First-principles data

r2SCAN run on Al2MoO6 in P42/mnm, at 300 K finished: lattice thermal conductivity (a) = 12 W/(m K), lattice thermal conductivity (b) = 12 W/(m K), lattice thermal conductivity (c) = 9.8 W/(m K)